Crystal & Space group & Functional & Result \\
\hline
MoGeSi & I4mm & PBE & unit cell volume (6 atoms) 86.89 Å³; volume per atom 14.48 Å³ \\
orthorhombic Cs5Ni4O9 & Immm, No. 71 & r2SCAN & unit-cell volume 817.6 Å³; number of formula units Z 2 \\